DFT results

r2SCAN+rVV10 with HSE06 band edges predicts that an In dopant on a Sn site (In_Sn) in alpha-tin monosulfide (in the growth that favours it most) has a formation energy (EF = Eg/2) of 0.53 eV.
r2SCAN+rVV10 with HSE06 band edges predicts that Li on Zn's site in Mg2CdZnSe4 in I-42m (in the growth that favours it most) has a formation energy (EF = Eg/2) of 0.30 eV.